Simulation summary

Within r2SCAN+rVV10, bilayer TaS2 (remark: this method failed a lab check: work of separation) is found to have a W_sep of 0.349 J m-2.

Within r2SCAN+rVV10, a film of cubic K2Pt(110) on cubic InAs(110) is found to have an ideal work of separation of 0.99 J m-2, a shortest film–substrate distance of 2.42 Å and an interface dipole barrier of -2.20 eV.